DFT results

formula; space group; method; remark; result
AuCuO2; C2/m; DFT-r2SCAN; -; unit cell volume (8 atoms) 101.5 Å³
GaNSr2Ti; P4/mmm; SevenNet-l3i5 (machine-learned potential); -; "unit cell volume 120.0 Å³; number of atoms in the cell 5"
Sc3InN4; Pm-3m; DFT-r2SCAN; -; "unit-cell volume 93.77 Å³; number of formula units Z 1"
NbO4V; P21212; r2SCANh; -; "unit-cell volume 130.8 Å³; number of atoms in the cell 12; volume per atom 10.90 Å³"
ClNSr2; R-3m; DFT-PBE; -; "unit cell volume (hexagonal axes) 283.1 Å³; number of formula units Z 3"
NaCl-type BrNa; -; PBEsol+D3(BJ); -; "unit cell volume 197.4 Å³; number of formula units Z 4"
AlInN2; Cm; DFT-r2SCAN; -; conventional cell volume (16 atoms) 205.2 Å³
MoRb4S5; P21; DFT-r2SCAN; -; "cell volume 718.4 Å³; number of formula units Z 2"
KLiMoO4; Cm; MACE-MPA-0 (machine-learned potential); -; "volume of the conventional unit cell 511.7 Å³; number of formula units Z 4"
BrClEu; Pnma; r2SCAN+rVV10; -; "unit-cell volume 314.4 Å³; number of formula units Z 4; volume per atom 26.20 Å³"
CoFeMn2; Pmmm; DFT (LDA); -; conventional cell volume (Z = 1) 41.57 Å³
Rb4KNaSb2; P-6m2; PET-OMAD-S (machine-learned potential); -; "volume of the conventional unit cell 340.8 Å³; number of formula units Z 1"
Pb2CGe; R3m; DFT-PBE; -; "unit cell volume (hexagonal axes) 311.0 Å³; number of atoms in the cell 12"
CdCo3O4; P-4m2; DFT-HSE06; not the ground state; conventional cell volume (8 atoms) 103.9 Å³
Al2Se3S2; Cm; r2SCAN+D3(BJ); -; volume of the conventional unit cell (14 atoms) 326.8 Å³
SnBiO2Cl; I4mm; r2SCAN+rVV10; -; "volume of the conventional unit cell 186.2 Å³; number of atoms in the cell 10"
Cl8HfZr; P2; PBE+D3(BJ); -; "unit cell volume 277.4 Å³; number of formula units Z 1"
Al2Ga2La; Fmmm; DFT-HSE06; -; "unit-cell volume 407.8 Å³; number of atoms in the cell 20"
H5LiNi2Zr; P4/mmm; DFT-PBEsol; -; unit cell volume (9 atoms) 67.41 Å³
AlInRaTe4; I-4; HSE06+D3; -; "volume of the conventional unit cell 504.3 Å³; number of formula units Z 2"
CrSi; P213; OFR2; -; cell volume V (Z = 4) 95.44 Å³
CaPt6B3; P3m1; DFT-r2SCAN; -; "volume of the unit cell 314.0 Å³; number of atoms in the cell 20; volume per atom 15.70 Å³"
α-AuTi; -; r2SCAN+rVV10; -; "unit-cell volume 66.52 Å³; number of formula units Z 2"
I4Li2Pb; C2/m; rev-vdW-DF2; -; "volume of the conventional unit cell 528.5 Å³; number of atoms in the cell 14; volume per atom 37.75 Å³"
SmBiW2O9; Pnma; HSEsol; -; "cell volume V 717.1 Å³; number of atoms in the cell 52"
RbGaGe; P63/mmc; rSCAN; -; "volume of the conventional unit cell (Z = 2) 181.0 Å³; volume per atom 30.17 Å³"
BeTe2Zn; I-42d; DFT-r2SCAN; -; "volume of the unit cell 406.7 Å³; number of formula units Z 4; volume per atom 25.42 Å³"
Se3Sn5Te2; C2/m; DFT-PBEsol; -; "unit cell volume 562.9 Å³; number of atoms in the cell 20"
CdHgTe4Zn2; I-4; DFT-r2SCAN; -; "volume of the conventional unit cell 504.6 Å³; number of atoms in the cell 16"
Ag; -; DFT (LDA); -; "unit cell volume 64.08 Å³; number of atoms in the cell 4"
Ge3LaNb; P63/mmc; r2SCAN+rVV10; -; "unit cell volume 205.9 Å³; number of formula units Z 2"
AuCdSb3; I4mm; rVV10; -; "unit cell volume (10 atoms) 277.1 Å³; volume per atom 27.71 Å³"